DFT results

Ca₂TaWN₅ (calcium tantalum tungsten nitride) [Cmc2₁], calculated at 600 K / r2SCAN meta-GGA / median velocity of phonons carrying heat along the best-conducting direction 2.2 km/s / median lifetime of heat-carrying phonons along the direction of highest thermal conductivity 1.5 ps
NbF4 [I4/mmm], at 300 K / r2SCAN+rVV10 / median speed of heat-carrying phonons along the lowest-κ direction 1.7 km/s / median phonon scattering time for heat-carrying modes in the direction of poorest heat conduction 0.96 ps